First-principles data

compound, space group, system, method, remark, result, experiment
NbIr3(100) contact on BaZrO3(100), -, -, r²SCAN+rVV10 with HSE06 band edges, this method failed a lab check: a barrier's change between two metals on one substrate, ΦBn 1.19 eV; ΦBp 3.49 eV, -
Tl2CaTe2, R-3m, "temperature: 600, bands: hse06, carriers: holes, doping: 19", r²SCAN's bands fitted to HSE06's (with spin-orbit coupling), -, bandgap of the input band structure (HSE06 with SOC) 0.92 eV, -
Ca2MgS3, Immm, -, PBEsol, -, mean atomic volume 20.7 Å3/atom, -
BaPd2Ge2, P4/nmm, -, r²SCAN, -, absorptive part of the interband relative permittivity at 0.5 eV 50; absorptive part of the interband relative permittivity at 0.75 eV 53; absorptive part of the interband relative permittivity at 1 eV 38; absorptive part of the interband relative permittivity at 1.25 eV 20; absorptive part of the interband relative permittivity at 1.5 eV 23; absorptive part of the interband relative permittivity at 2 eV 9.7, -
Sc4Rh2CuIn, R-3m, -, r²SCAN, -, wavelength of the reflectance dip 560 nm; dip reflectance 30 %, -
Ba6PdAs2, C2/m, -, r²SCAN+rVV10, -, "single-layer thickness (outermost atoms, center to center) 3.61 Å; interlayer d-spacing of the bulk 7.67 Å; shortest interatomic distance between layers 4.94 Å", -
Y2Co3Ga, P63/mmc, -, r²SCAN, -, absorptive part of the interband relative permittivity at 3 eV 14; absorptive part of the interband relative permittivity at 5 eV 7.4, -
Li3CrO4Cl, P4/nmm, -, HSE06, -, calculated direct gap Eg^dir 3.98 eV; bandgap calculated with spin–orbit coupling (SOC) 3.98 eV, -
AgGaTeS, Cc, -, r²SCAN+rVV10, -, percent a-axis strain at 1% volumetric strain 0.33; per cent change in b-axis length for a unit-cell volume change of 1 per cent 0.26; per cent change in c-axis length for a unit-cell volume change of 1 per cent 0.34, -
CsKTe, F-43m, -, HSE06, -, ρ 3.096 g/cm3; ⟨dNN⟩ 3.737 Å; unit-cell edge length a 8.630 Å; Te-site bond length averaged over the 8 nearest neighbours 3.737 Å, -
Sc5N4H, I4/m, -, r²SCAN, -, ρ 4.07 g/cm3; E_compound − E_competing phases 35 meV per atom; cohesive energy 5.99 eV atom⁻¹; DOS at the Fermi level 0.25 per eV per atom, -
orthorhombic tin monosulfide, Pnma, -, r²SCAN+rVV10, -, distance to the convex hull 11 meV per atom; cohesive energy 3.78 eV atom⁻¹; ρ 5.12 g/cm3; SOC-corrected formation energy -0.501 eV atom⁻¹, "cohesive energy = 682 kJ/mol (heats of formation), density = 5.22 g/cm³ (orthorhombic, 298 K), formation enthalpy = -100 kJ/mol (298 K)"
C30H26N12S2, P-1, -, r²SCAN+rVV10, -, effective mass of holes at 10° to the a-axis 3.1 m_0; hole effective mass at 2° from the c axis 22 m_0, -
Ba2Al2Se5, Pbca, -, HSE06, -, calculated direct gap Eg^dir 3.42 eV; bandgap calculated with spin–orbit coupling (SOC) 3.36 eV, -
ZnGaAlTe4, I-4, -, r²SCAN+rVV10, -, 3d orbital population per Zn atom (occupied states) 10; occupied Zn 3d band centre relative to the VBM -6.87 eV; 4s orbital population per Ga atom (occupied states) 1.1; occupied Ga 4s band centre relative to the VBM -6.98 eV; 4p orbital population per Ga atom (occupied states) 1.9; 3p orbital population per Al atom (occupied states) 1.8, -
Mg5Bi2Se2, I-42d, -, HSE06, -, calculated band gap Eg 1.17 eV, -
MgMn4S6, P-1, -, r²SCAN, -, electric field gradient Vzz at Mg 1.10 ×10²¹ V/m²; EFG asymmetry parameter η at the Mg site 0.13; unsigned quadrupole coupling constant (QCC) of Mg 5.28 MHz; frequency of the uppermost Mg NQR line 1.58 MHz, -
2H-aluminum phosphide, -, at a temperature of 600 K, r²SCAN, -, 50% quantile of the κL-weighted phonon frequency distribution for a 100 nm grain size 147 cm^-1; 90% quantile of the κL-weighted phonon frequency distribution for a 100 nm grain size 265 cm^-1, -
BaSi7N10, Pc, "N vacancy, site 2a at 0.22 0.16 0.34", r²SCAN with HSE06 band edges, further charges may be stable, number of singly occupied orbitals in the +3 charge state 0.00; number of singly occupied orbitals in the +2 charge state 1; number of singly occupied orbitals in the +1 charge state 0.00; number of singly occupied orbitals in the 0 charge state 1; number of singly occupied orbitals in the -1 charge state 0.00; number of singly occupied orbitals in the -2 charge state 1, -
wurtzite silver iodide, -, -, revTPSS, -, elastic modulus C33 37.5 GPa; elastic modulus C44 4.1 GPa; elastic modulus C66 4.5 GPa, "C33 = 35.4 GPa (wurtzite, 298 K), C44 = 3.73 GPa (β, single crystal, 298 K, constant electric field), C66 = 3.99 GPa (wurtzite, 298 K)"
Ag2TeO4, Fddd, -, r²SCAN, -, L* (CIELAB colour) 51; CIELAB a* -3; b* coordinate in CIELAB colour space 5; C*ab 6, -
Cs2RbMg2Br7, I4/mmm, -, r²SCAN+rVV10, -, ΔEf -1.89 eV atom⁻¹, -
KCrVCl6, P-31c, -, r²SCAN+U+rVV10, -, mean Bader atomic volume of potassium 21.6 Å3; mean Bader atomic volume of chromium 9.2 Å3; mean Bader atomic volume of vanadium 11.1 Å3; mean Bader atomic volume of chlorine 30.3 Å3, -
ScMnIr4, F-43m, -, SevenNet-0 (machine-learned potential), not the ground state, polycrystalline P-wave velocity 4.539 km s⁻¹; isotropic aggregate VS 1.920 km s⁻¹; Debye temperature (elastic) 252.8 K, -